Calculated properties

compound & functional & remark & result \\
\hline
Pd(001)/C-terminated WC(0001) interface & r2SCAN+rVV10 & - & work of separation 4.98 J/m²; work of adhesion (at most twice the metal's surface energy) 4.20 J/m²; contact angle 0 degrees; spacing 1.38 Å \\
trigonal SrSb2O6(10-12) deposited on tetragonal Ca2ZnN2(001) & r2SCAN+rVV10 & - & work of separation 1.25 J/m²; shortest distance across 2.01 Å; interface dipole 2.62 eV \\
tetragonal CoPt(001) deposited on orthorhombic LaRh(010) & r2SCAN+rVV10 & - & work of separation 2.90 J/m²; shortest distance across 2.78 Å; contact potential 2.36 eV \\
Cd(0001)/LaScO3(100) interface & r2SCAN+rVV10 & this method failed a lab check: a work of adhesion's change between two substrates & work of separation 0.690 J/m²; work of adhesion (at most twice the metal's surface energy) 0.686 J/m²; contact angle 60.5 degrees \\
orthorhombic TiSi(210) deposited on orthorhombic ScAlN2(010) [wurtzite (10-10)] & r2SCAN+rVV10 & this method failed a lab check: work of separation & work of separation 2.16 J/m² \\
cubic YP(100) deposited on cubic CdTe(100) & r2SCAN+rVV10 & this method failed a lab check: work of separation & work of separation 0.614 J/m² \\
Fm-3m TbTe(100) on Fm-3m CaS(100) & r2SCAN+rVV10 & this method failed a lab check: work of separation & work of separation 0.45 J/m² \\
cubic LaMg3(100) deposited on orthorhombic Cd2GeAs4(001) & r2SCAN+rVV10 & this method failed a lab check: work of separation & work of separation 1.60 J/m² \\
tetragonal ZnF2(110) deposited on cubic ErNiSb(110) & r2SCAN+rVV10 & - & work of separation 1.18 J/m²; shortest distance across 2.20 Å; interface dipole 1.36 eV \\
tetragonal Si3Ge(112) [diamond structure (110)] deposited on cubic YPtSb(110), fit 2 & r2SCAN+rVV10 & - & work of separation 1.89 J/m²; shortest distance across 2.40 Å; interface dipole 1.28 eV \\
hexagonal WSe2(0001) deposited on cubic UN2(111) & r2SCAN+rVV10 & - & work of separation 0.430 J/m²; shortest distance across 3.12 Å; interface dipole -0.200 eV \\
hexagonal Ti(0001) deposited on orthorhombic Gd3NbO7(100) & r2SCAN+rVV10 & this method failed a lab check: work of separation & work of separation 2.49 J/m² \\